Simulation summary

| Crystal | Symmetry | Method | Distance to the convex hull [meV/atom] | Cohesive energy [eV atom⁻¹] | D_calc [g/cm3] |
|---|---|---|---|---|---|
| fluorotribromomethane | Pnma, No. 62 | r2SCAN+rVV10 | 198 | 2.92 | 3.56 |